| compound | space group | system | theory | remark | result |
|---|---|---|---|---|---|
| film of orthorhombic RuB₂(110) on tetragonal AgAlSe₂(110) | - | - | r2SCAN+rVV10 with HSE06 band edges | this method failed a lab check: a barrier's change between two metals on one substrate | electron barrier 0.549 eV; hole barrier 1.76 eV |
| hexagonal HfZnIn | P6̄m2 | - | r2SCAN | - | interband ε2 (3 eV) 18; interband ε2 (5 eV) 12 |
| orthorhombic K₂PtS₂ | Immm | temp. 300 K | r2SCAN | - | median free path (heat carriers) 16 nm; median speed (heat carriers) 2.3 km/s; median lifetime (heat carriers) 6.5 ps |
| monoclinic Li₂Hg₂TeO₆ | C2/m | - | r2SCAN shifted to the HSE06 gap | - | refractive index at long wavelengths 2.01; electronic permittivity 4.06; refractive index at 589 nm 2.07; birefringence at long wavelengths 0.293; birefringence at 589 nm 0.328; Abbe number 24 |
| rhombohedral RbNdSe₂(101̄4)/hexagonal MoTe₂(0001) heterojunction | - | - | r2SCAN+rVV10 with HSE06 band edges | 4f levels left out | valence offset (film less substrate) -0.0141 eV; conduction offset (film less substrate) 1.29 eV |
| tetragonal Mg₅Ga₄Al | P4/mmm | - | r2SCAN | - | states at the Fermi level per eV per atom of its element (Ga 4s) 0.082; states at the Fermi level per eV per atom of its element (Ga 4p) 0.43; states at the Fermi level per eV per atom of its element (Al 3p) 0.41 |
| rhombohedral BiSb₃Te₆ | R3̄m | antimony monovacancy (VSb) | HSE06 | - | transition level above valence band (0/-1) 0.00 eV; transition level below conduction band (0/-1) 0.52 eV; transition level above valence band (-1/-2) 0.00 eV; transition level below conduction band (-1/-2) 0.52 eV; transition level above valence band (-2/-3) 0.00 eV; transition level below conduction band (-2/-3) 0.52 eV |
| hexagonal LaNi₃Sn₂ | P6̄2m | - | r2SCAN | - | formation energy -0.45 eV per atom |